DFT results

With hybrid DFT (HSE06), we obtain for Li$_{15}$Ta$_{16}$O$_{48}$ (#146) a calculated band gap in one spin channel of 5.39 eV.

With hybrid DFT (HSE06), we obtain for KCe$_2$Br$_8$ (#2) a calculated band gap in one spin channel of 4.51 eV.

With hybrid DFT (HSE06), we obtain for Sn4(PO4)3 (R3c) a calculated band gap in one spin channel of 5.05 eV.

With hybrid DFT (HSE06), we obtain for Ag2RhBr6 (P-31m) a calculated band gap in one spin channel of 2.39 eV.

With hybrid DFT (HSE06), we obtain for K4CaPu3O8 (R-3m) a calculated band gap in one spin channel of 5.48 eV.

Calculations on Ba3CrNb2O9 (P-3m1) with hybrid DFT (HSE06) yield a calculated band gap in one spin channel of 4.01 eV.

Calculations on Rb$_4$Pu$_3$ZrS$_8$ (#166) with hybrid DFT (HSE06) yield a calculated band gap in one spin channel of 3.52 eV.

With hybrid DFT (HSE06), we obtain for LaCu3Ni4O12 (Im-3) a calculated band gap in one spin channel of 2.76 eV.

With hybrid DFT (HSE06), we obtain for CaCoH$_4$ (#63) a calculated band gap in one spin channel of 4.42 eV.

With hybrid DFT (HSE06), we obtain for KNiTc$_2$O$_8$ (#12) a calculated band gap in one spin channel of 4.11 eV.

Calculations on BaMg$_4$Mn$_6$O$_{15}$ (#229) with hybrid DFT (HSE06) yield a calculated band gap in one spin channel of 4.88 eV.

With hybrid DFT (HSE06), we obtain for double perovskite Sr$_2$FeIrO$_6$ (#12) a calculated band gap in one spin channel of 4.02 eV.

Calculations on Na4LiPa3S8 (R-3m) with hybrid DFT (HSE06) yield a calculated band gap in one spin channel of 3.39 eV.

With hybrid DFT (HSE06), we obtain for PdGeIrO$_6$ (#163) a calculated band gap in one spin channel of 0.96 eV.

With hybrid DFT (HSE06), we obtain for Cu6MnO8 (Fm-3m) a calculated band gap in one spin channel of 1.28 eV.

Calculations on Ag2MnInS4 (#82) with hybrid DFT (HSE06) yield a calculated band gap in one spin channel of 2.82 eV.

With hybrid DFT (HSE06), we obtain for Rb$_3$AgMn$_2$Cl$_9$ (#164) a calculated band gap in one spin channel of 5.22 eV.

With hybrid DFT (HSE06), we obtain for BaAgRu$_2$O$_8$ (#12) a calculated band gap in one spin channel of 2.21 eV.

Calculations on RbRu$_2$O$_8$ (#166) with hybrid DFT (HSE06) yield a calculated band gap in one spin channel of 3.62 eV.

With hybrid DFT (HSE06), we obtain for Cu$_6$FeSnS$_8$ (#216) a calculated band gap in one spin channel of 1.76 eV.

Calculations on Na$_2$LiMnAs$_2$ (#72) with hybrid DFT (HSE06) yield a calculated band gap in one spin channel of 1.88 eV.

With hybrid DFT (HSE06), we obtain for CsBa(CO$_3$)$_2$ (#15) a calculated band gap in one spin channel of 7.11 eV.

Calculations on RbSrRu$_2$O$_8$ (#12) with hybrid DFT (HSE06) yield a calculated band gap in one spin channel of 3.99 eV.

Calculations on YZn$_3$Mn$_4$O$_{12}$ (#204) with hybrid DFT (HSE06) yield a calculated band gap in one spin channel of 3.74 eV.

With hybrid DFT (HSE06), we obtain for CuMn2F9 (P-3m1) a calculated band gap in one spin channel of 5.45 eV.

Calculations on Sr$_3$YbMn$_2$O$_8$ (#38) with hybrid DFT (HSE06) yield a calculated band gap in one spin channel of 4.28 eV.